DFT results

Within r2SCAN, intermetallic CaMg2Ag2 (space group I4/mmm, tetragonal) is found to have a ρλ product along the least favorable axis of 12.4 ×10⁻¹⁶ Ω m².

intermetallic Hf3Cu4Ga4 (space group Immm, orthorhombic) was studied in r2SCAN, where its ρλ product along the least favorable axis equals 24.3 ×10⁻¹⁶ Ω m².